First-principles data

Rb2PuI6 (P-1, triclinic) was studied in r2SCAN+rVV10, where its per-atom electron population of the occupied Rb(4p) states equals 6.0, its occupied Rb 4p band center relative to the valence band maximum equals -10.16 eV, its per-atom electron population of the occupied Pu(6d) states equals 2.5, its per-atom electron population of the occupied Pu(5f) states equals 5.1, its occupied Pu 5f band center relative to the valence band maximum equals -1.24 eV and its per-atom electron population of the occupied I(5p) states equals 5.3.

Within r2SCAN+U, Tl3Mg2CoF9 (P-3m1, trigonal) is found to have a per-atom electron population of the occupied F(2p) states of 5.7 and an occupied F 2p band center relative to the valence band maximum of -3.38 eV.